formula, space group, system, theory, remark, result, experiment
POF3, "P-3m1, no. 164", -, PBE, -, mass per unit volume 1.85 g/cc; cohesive energy (E_coh) 4.48 eV/atom, POF3 (phase not stated): density = 1.7 g/cm³ (at the melting point)
AlOF, "Pmn2_1, no. 31", -, r2SCAN+D4, -, formation energy -3.50 eV/atom, -
TlCrO3, "R3c, no. 161", -, r2SCAN+U+rVV10, -, mass per unit volume 9.10 g/cc; energy above the convex hull of competing phases 19 meV/atom, -
YFe2N2, "P-3m1, no. 164", -, r2SCAN, -, mass per unit volume 6.38 g/cc; energy above the convex hull of competing phases 231 meV/atom; cohesive energy (E_coh) 5.22 eV/atom; D(E_F) 0.18 per eV per atom, -
AgAuS, "Fddd, no. 70", -, HSE06, -, computed minimum direct band gap 1.68 eV; computed SOC-corrected band gap 0.72 eV, -
Rh2O3(II)-type Al2O3, -, -, r2SCAN, -, mass per unit volume 4.07 g/cc; energy above the convex hull of competing phases 101 meV/atom; cohesive energy (E_coh) 6.35 eV/atom, "Al2O3 (hexagonal, R-3c): density = 4 g/cm³; Al2O3 (phase not stated): cohesive energy = 3076 kJ/mol (298 K, standard enthalpy of atomisation)"
α-LiAlO2, "R-3m, no. 166", -, "diffusion Monte Carlo on cohesion (with LDA's fixed nodes, against r2SCAN)", -, DMC correction to the cohesive energy -0.01 eV/atom, -
ordered Ba0.5Sr0.5Cu, "R3m, no. 160", -, r2SCAN+rVV10, -, mass per unit volume 4.48 g/cc; energy above the convex hull of competing phases 3 meV/atom; cohesive energy (E_coh) 3.14 eV/atom; D(E_F) 0.46 per eV per atom, -
Ti2AlCu, "P4mm, no. 99", -, PBEsol, -, mass per unit volume 5.206 g/cc; mean distance to the closest neighbouring atom 2.644 Å; a 2.850 Å; c-axis length 7.312 Å; mean distance between the aluminum site and the 14 closest atoms 2.870 Å, -
Na4SrP2, R-3m, -, LAK, -, formation energy -0.64 eV/atom, -
V3B4C, "R-3m, no. 166", -, PBE, -, mass per unit volume 5.31 g/cc; energy above the convex hull of competing phases 76 meV/atom; cohesive energy (E_coh) 6.77 eV/atom; D(E_F) 0.47 per eV per atom, -
Ba2RuSnO6, "P4/mmm, no. 123", -, PBEsol, -, lowest q = 0 optical phonon frequency ν_opt (minus sign if imaginary) 92.41 1/cm, -
Ir2Os3ReO12, "P2/m, no. 10", -, PBEsol, the magnetic order is undecided, net magnetization 0.06 μB/atom, -
GaAl2BN4, "I-42m, no. 121", -, PBE, -, effective mass of electrons 0.39 m0, -
BaTaSe3, "P6_3/mmc, no. 194", -, r2SCAN, -, formation energy -1.52 eV/atom, -
Pb4Al2O7, P-3m1, -, HSE06, -, atomic volume 16.0 Å3/atom, -
Hg8Sb3O4F15, P-1, -, r2SCAN, -, computed band-gap energy 1.87 eV, -
Rh2MnPb, "Fm-3m, no. 225", -, r2SCAN, -, computed band-gap energy 0.00 eV, -
Cr3W, "Fm-3m, no. 225", -, PET-OMAD-S (machine-learned potential), -, atomic volume 12.4 Å3/atom, -
NiSe2, "Pa-3, no. 205", -, PET-OMAD-S (machine-learned potential), -, longitudinal wave speed c_L in a polycrystal 4.795 km s⁻¹; isotropic aggregate V_S 2.551 km s⁻¹; elastic-constant Debye temperature T_D 333.3 K, Debye temperature = 297 K (calorimetric)
SrH2, "Fm-3m, no. 225", -, PBEsol, -, effective mass of electrons 0.47 m0, -
CrPCl, P-6m2, at 6 GPa, r2SCAN+rVV10, -, net magnetization 0.89 μB/atom, -
TiTaNbN3, "P3m1, no. 156", -, PET-OMAD-S (machine-learned potential), -, formation energy -1.43 eV/atom, -
LuScF6, "I-4m2, no. 119", -, HSE06, -, computed band-gap energy 8.64 eV, -
Fr2NaInI6, "Fm-3m, no. 225", -, DD-RSH-CAM with spin-orbit coupling, -, computed energy by which the lowest direct gap exceeds the band gap with the DD-RSH-CAM functional 0.00 eV, -
CaIrF6, "R-3, no. 148", -, r2SCAN, -, mass per unit volume 4.81 g/cc; energy above the convex hull of competing phases -63 meV/atom; cohesive energy (E_coh) 4.45 eV/atom, -
SrLaTaVO6, "Pc, no. 7", -, r2SCAN, -, mass per unit volume 7.21 g/cc; cohesive energy (E_coh) 6.81 eV/atom, -
CsSnO2F, "P4/mmm, no. 123", -, r2SCAN, -, atomic volume 15.3 Å3/atom, -
VTiC, "R3m, no. 160", at the lattice parameters of ZrTiC, r2SCAN, -, ρλ perpendicular to the c-axis 9.343 10⁻¹⁶ Ω m²; ρ × λ parallel to the c axis 10.14 10⁻¹⁶ Ω m², -
3C-SiC, -, -2% [001] uniaxial strain, PBE, -, m_h* (harmonic average over directions) 0.492 m0; strain energy 4.154 meV/atom; uniaxial stress (tension positive) -6.256 GPa, "unstrained SiC (3C, F-43m): hole mass = 0.45 m_e"
LaPdH4, "P-6, no. 174", -, r2SCAN+rVV10, -, formation energy -0.40 eV/atom, -
EuSiF6, "P-31c, no. 163", -, r2SCAN, -, mass per unit volume 4.46 g/cc; energy above the convex hull of competing phases 35 meV/atom; cohesive energy (E_coh) 5.23 eV/atom, -